{"compound": "Y2H5Cl", "space_group": "R3m", "method": "HSE06", "calculated electronic band gap [eV]": 1.54}